Task: estimate the DFT-PBE result for C2Si (space group P3m1).
Answer: unit-cell volume (6 atoms) 54.04 Å³